We ran r2SCAN meta-GGA on Y2Co5Ni5 (Pmmm) and found that its DOS at EF is 0.67 per eV per atom.